Calculated properties

compound & space group & system & functional & remark & enthalpy of formation [eV atom⁻¹] \\
\hline
Mg$_{3}$RuAg$_{2}$In$_{3}$ & P-62m, #189 & - & DFT (r2SCAN) & - & -0.16 \\
RuCu & P4/nmm & - & hybrid DFT (HSE06) & doubtful: it includes the strain energy of another functional's geometry & 0.20 \\
NaSbTe2 & Amm2 & P1 order with 50% unlike pairs & PET-OMat-S (machine-learned potential) & - & -0.45 \\
YPt$_{3}$B & P4mm, #99 & - & DFT (r2SCAN) & - & -1.01 \\
CuInSi2O6 & R32 & - & RPA@r2SCAN & - & -2.05 \\
MgSn3 & Pm-3m & - & DFT (r2SCAN) & - & 0.09 \\
Tl$_{2}$TeI$_{6}$ & P2$_{1}$/c, #14 & - & RPBE & it relaxed far from the starting structure & -0.42 \\
VCoAlB$_{6}$ & Pbam, #55 & - & DFT (r2SCAN) & - & -0.21 \\
Cd5HgSe3Te3 & P3m1 & - & DFT (PBEsol) & - & -0.41 \\
Ir$_{2}$PbB$_{2}$ & I4/mmm, #139 & - & DFT (PBEsol) & - & 0.03 \\
TiNb2AlC2 & P3m1 & - & PET-OMat-S (machine-learned potential) & - & -0.65 \\
BiGaO$_{3}$ & R3c, #161 & - & DFT (r2SCAN) & - & -1.65 \\
Ba$_{2}$CuAu$_{6}$Ge & R-3m, #166 & - & DFT (r2SCAN) & - & -0.49 \\
BaNb(BO$_{3}$)$_{2}$ & R-3, #148 & - & DFT (r2SCAN) & - & -2.84 \\
Y2Co3Sn5 & Cmc21 & - & DFT (r2SCAN) & - & -0.30 \\
Ca$_{3}$YSn$_{12}$ & P4/mmm, #123 & - & DFT (r2SCAN) & - & -0.37 \\
HfGe & P6$_{3}$/mmc, #194 & - & DFT (r2SCAN) & - & -0.65 \\
Sr$_{3}$Rh$_{3}$Si$_{2}$ & Pnma, #62 & - & DFT (r2SCAN) & - & -0.68 \\
KCaV3O9 & P-6c2 & - & DFT (r2SCAN) & - & -2.71 \\
AgPbSeF & P4/nmm & - & DFT (r2SCAN) & - & -1.18 \\
Ti2V3Fe & R-3m & - & hybrid DFT (HSE06) & - & 0.04 \\
Sr$_{2}$MgTeO$_{6}$ & C2/m, #12 & - & DFT (r2SCAN) & - & -2.57 \\
Zr2S3Se & Fmm2 & - & vdW-DF & doubtful: it includes the strain energy of another functional's geometry & -1.30 \\
Zn3PdGa2Al3 & P-62m & - & DFT (PBEsol) & - & -0.15 \\
NaLiVF$_{6}$ & P312, #149 & - & DFT (PBEsol) & - & -2.88 \\
TiZn2In & P4/mmm & - & DFT (r2SCAN) & - & -0.23 \\
CuO$_8$W$_2$Y & P-1, triclinic & - & hybrid DFT (HSE06) & - & -2.31 \\
Ti11Co4Ga9 & Cmmm & - & DFT (r2SCAN) & - & -0.50 \\
Na$_{3}$Tl$_{3}$VCl$_{8}$ & R-3m, #166 & - & r2SCAN+U+rVV10 & - & -1.59 \\
Mo$_{3}$B$_{4}$ & Immm, #71 & - & DFT (r2SCAN) & - & -0.43 \\
SrZnAl$_{2}$S$_{5}$ & I4/mcm, #140 & - & DFT (r2SCAN) & - & -1.22 \\
FeCoPt$_{2}$Ni$_{4}$ & P-4m2, #115 & - & PET-OMat-S (machine-learned potential) & - & -0.12 \\